[r²SCAN+rVV10] Ru2CuOI6 (P2/m, monoclinic): unit cell volume (Z = 2) = 587.8 Å³
[r²SCAN] Ba4Zn3Si (Pmm2): unit cell volume = 270.4 Å³, number of atoms in the cell = 8
[PET-MAD-S 1.6 (machine-learned potential)] LiPF6 (Fm-3m): unit cell volume = 382.6 Å³, number of atoms in the cell = 32
[PET-MAD-S 1.6 (machine-learned potential)] zinc-blende MgSe (F-43m): unit cell volume (8 atoms) = 211.2 Å³
[r²SCAN] V2Ca3O6 (R-3c, rhombohedral): unit cell volume (hexagonal axes, 66 atoms) = 777.0 Å³
[GGA-PBEsol] GaZnTi6 (Pm-3, cubic): unit cell volume = 124.6 Å³, number of formula units Z = 1
[PET-MAD-S 1.6 (machine-learned potential)] Ni3CoSi8 (Pmmm, orthorhombic): unit cell volume (12 atoms) = 152.8 Å³, volume per atom = 12.73 Å³
[GGA-PBE] calcite LuBO3 (R-3c, rhombohedral): unit cell volume (hexagonal axes, 30 atoms) = 349.2 Å³, volume per atom = 11.64 Å³
[MS-B86bl] FeB2 (Pmmn, orthorhombic): unit cell volume (Z = 2) = 45.62 Å³
[GGA-PBE] RhO2 (I4_1/amd, tetragonal): unit cell volume (12 atoms) = 147.0 Å³, volume per atom = 12.25 Å³
[r²SCAN+D3(BJ)] TaTi3Si4 (Pmmm): unit cell volume (8 atoms) = 115.5 Å³
[r²SCAN] In5NiRh4 (P4/mmm, tetragonal): unit cell volume (Z = 1) = 162.0 Å³